Computed values

LiIr2 (Fd-3m); GGA-PBEsol; unit cell volume: 377.9 Å³; number of atoms in the cell: 24
WSe3 (tungsten triselenide) (Pm-3m); WC; cell volume V: 117.5 Å³; number of atoms in the cell: 4; volume per atom: 29.37 Å³
ZnPdSr (Pnma); HSE; unit-cell volume: 274.1 Å³; number of atoms in the cell: 12
Pt2SSe3 (Pm); r2SCAN+rVV10; cell volume: 248.6 Å³; number of formula units Z: 2; volume per atom: 20.72 Å³